Simulation summary

HSE06 gives Sr2ZnO2Cl2 [I4/mmm, no. 139] a conventional cell volume (14 atoms) of 254.9 Å³ and a volume per atom of 18.20 Å³.
r2SCAN gives cesium copper selenide (CsCuSe3) [C2/c, no. 15] a unit-cell volume of 688.4 Å³ and a number of formula units Z of 4.
SCAN predicts that RbBrF2 [R-3m, no. 166] has a unit cell volume (hexagonal axes) of 313.0 Å³ and a number of formula units Z of 3.
r2SCAN predicts that intermetallic CrCo7 [P4/mmm, no. 123] (remark: doubtful) has a unit-cell volume (8 atoms) of 89.48 Å³.
r2SCAN gives intermetallic YPtGa [Pnma, no. 62] a unit cell volume of 233.3 Å³ and a number of formula units Z of 4.
r2SCAN predicts that calcium indium oxide (Ca3In2O6) [Pmc21, no. 26] has a conventional cell volume (44 atoms) of 584.3 Å³ and a volume per atom of 13.28 Å³.
PBE0-1/3+SOC predicts that Na3H2F [Immm, no. 71] has a conventional cell volume of 158.5 Å³ and a number of atoms in the cell of 12.
PBEsol gives intermetallic Li7In [P-1, no. 2] a cell volume V of 149.6 Å³ and a number of atoms in the cell of 8.
PBE gives SnSi3O8 [Pmm2, no. 25] a cell volume V of 220.0 Å³, a number of formula units Z of 2 and a volume per atom of 9.165 Å³.
HISS gives hafnium niobium carbide (HfNb3C4) [Cmmm, no. 65] a cell volume V of 180.1 Å³ and a number of formula units Z of 2.
HSEsol gives potassium zinc tin selenide (K2ZnSn2Se6) [P4/ncc, no. 130] a volume of the unit cell (44 atoms) of 1304 Å³ and a volume per atom of 29.64 Å³.
r2SCAN+D3(BJ) predicts that Hf3SSe5 [R3, no. 146] has a cell volume V (hexagonal axes) of 665.8 Å³ and a number of formula units Z of 3.
r2SCAN+U predicts that DyCr(BO3)2 [R-3, no. 148] has a conventional cell volume (hexagonal axes) of 305.4 Å³ and a number of formula units Z of 3.
optPBE-vdW gives SrCoN2 [Cmce] a unit cell volume of 453.9 Å³, a number of formula units Z of 8 and a volume per atom of 14.19 Å³.
r2SCAN predicts that ZrNb2Si2C5 [P3m1, no. 156] has a cell volume of 130.5 Å³, a number of formula units Z of 1 and a volume per atom of 13.05 Å³.
PBE gives InGa3NAs3 [Pmm2, no. 25] a unit-cell volume of 172.3 Å³ and a number of formula units Z of 1.
PBE gives manganese chromium fluoride (MnCrF6) [P-1, no. 2] a unit cell volume of 102.4 Å³, a number of formula units Z of 1 and a volume per atom of 12.80 Å³.
r2SCAN predicts that magnesium zinc telluride (MgZn2Te3) [P3m1, no. 156] has a unit cell volume of 181.3 Å³, a number of formula units Z of 1 and a volume per atom of 30.21 Å³.
r2SCANh gives Ga2Al2P3As [P3m1, no. 156] a unit cell volume (8 atoms) of 166.9 Å³.
r2SCAN predicts that Au3Ag [Cmmm] has a unit cell volume of 139.6 Å³ and a number of formula units Z of 2.
r2SCAN gives rubidium copper gold oxide (Rb2CuAuO4) [Amm2, no. 38] a volume of the conventional unit cell of 331.0 Å³ and a number of formula units Z of 2.
r2SCAN+D3(BJ)-ATM predicts that intermetallic Nb5In [P4/mmm, no. 123] has a conventional cell volume of 110.4 Å³ and a number of formula units Z of 1.
r2SCAN gives calcium cadmium oxide (CaCd3O4) [Pmmm, no. 47] a unit cell volume of 105.4 Å³ and a number of formula units Z of 1.
r2SCAN+U gives Ga2GeO5 [Pnnm, no. 58] a unit cell volume (32 atoms) of 393.0 Å³.
PBEsol predicts that sodium lithium oxide (NaLi7O4) [Imm2, no. 44] has a volume of the unit cell of 243.5 Å³ and a number of formula units Z of 2.
r2SCAN+rVV10 gives Sn4BiSbTe2 [P2/m, no. 10] a unit cell volume of 242.5 Å³, a number of atoms in the cell of 8 and a volume per atom of 30.31 Å³.
PET-OMat-S (machine-learned potential) predicts that intermetallic NbMn [Pm-3m, no. 221] has a unit-cell volume (2 atoms) of 28.97 Å³.
EAM (force field) gives intermetallic Co4PtNi [P6/mmm, no. 191] a volume of the unit cell of 68.82 Å³ and a number of atoms in the cell of 6.
r2SCAN+U+rVV10 predicts that CrRuSbO7 [Cc, no. 9] has a unit cell volume of 418.8 Å³, a number of atoms in the cell of 40 and a volume per atom of 10.47 Å³.
r2SCAN gives yttrium oxide (Y8O7) [Fm-3m, no. 225] a cell volume V of 899.4 Å³, a number of atoms in the cell of 60 and a volume per atom of 14.99 Å³.
r2SCAN+rVV10 gives bismuth fluoride (BiF3) [Pnma, no. 62] a unit cell volume (Z = 4) of 211.7 Å³.
r2SCAN gives intermetallic Ni2Pd4CuZn [I4/mmm, no. 139] a cell volume (Z = 2) of 212.5 Å³ and a volume per atom of 13.28 Å³.